Calculated properties

## BaCO3 (R3m, #160)
r2SCAN meta-GGA results
lattice vibrational free energy at 50 K: 93 meV/atom
lattice vibrational free energy at 100 K: 91 meV/atom
lattice vibrational free energy at 200 K: 78 meV/atom
lattice vibrational free energy at 298 K: 58 meV/atom
lattice vibrational free energy at 600 K: -34 meV/atom
lattice vibrational free energy at 1000 K: -206 meV/atom

## InAlP2 (P-4m2), P on Al's site
r2SCAN with HSE06 band edges results
(+1/+2) thermodynamic transition level above the valence band edge: 1.00 eV
(+1/+2) thermodynamic transition level below the conduction band edge: 1.27 eV
(0/+1) thermodynamic transition level above the valence band edge: 1.27 eV
(0/+1) thermodynamic transition level below the conduction band edge: 1.00 eV
(-1/0) thermodynamic transition level above the valence band edge: 1.82 eV
(-1/0) thermodynamic transition level below the conduction band edge: 0.45 eV

## CdC2O4·3H2O (P-1, #2)
r2SCAN+rVV10 results
elastic stiffness constant C44: 13.0 GPa
elastic stiffness constant C55: 16.9 GPa
elastic stiffness constant C66: 10.7 GPa
elastic stiffness constant C14: -5.4 GPa
elastic stiffness constant C15: 1.9 GPa
elastic stiffness constant C16: -2.3 GPa

## Sr3LaBi3 (P213, #198), temperature: 300
r2SCAN+rVV10 results
largest principal value of the r2SCAN BTE lattice thermal conductivity tensor at 300 K: 1.15 W/m-K
r2SCAN-BTE orientationally averaged lattice thermal conductivity at 300 K in the isotopically pure limit: 1.15 W/m-K
r2SCAN BTE 4ph share of heat-carrying phonon scattering at T = 300 K: 6.2 %
phonon mean-free-path at a normalised accumulated thermal conductivity of 0.5 at 300 K (Peierls–Boltzmann equation, r²SCAN): 22.8 nm
r2SCAN phonon thermal conductivity in the a direction at 300 K from Boltzmann transport theory: 1.15 W/m-K
b-axis κ_l at T = 300 K obtained by solving the BTE with the r²SCAN functional: 1.15 W/m-K

## MoMnB3 (Cmcm, #63)
r2SCAN meta-GGA results
imaginary part of the interband dielectric function at 0.5 eV: 65
imaginary part of the interband dielectric function at 0.75 eV: 48
imaginary part of the interband dielectric function at 1 eV: 46
imaginary part of the interband dielectric function at 1.25 eV: 40
imaginary part of the interband dielectric function at 1.5 eV: 37
imaginary part of the interband dielectric function at 2 eV: 22

## rhombohedral BaTiO3 (R3m, #160), at 4 gigapascals
GLLB-SC results
calculated energy band gap: 4.12 eV
measured: BaTiO3 (perovskite, P4mm) at ambient pressure: band gap 3.3 eV (approximate)

## ZrGe5P8 (I-4, #82)
revTPSS results
remark: doubtful: it includes the strain energy of another functional's geometry
formation energy: 0.03 eV/atom

## Hf2Pt2AlBi (I-42d)
r2SCAN meta-GGA results
frequency of the strongest IR mode: 164 cm⁻¹
absolute infrared intensity of the most intense band: 170 km/mol
total integrated IR intensity: 982 km/mol
highest LO frequency of the IR-active modes: 285 cm⁻¹